Simulation summary

- BiInNaSb₃ [Pnma, #62]: DFT-r2SCAN unit cell volume (24 atoms) 814.6 Å³, volume per atom 33.94 Å³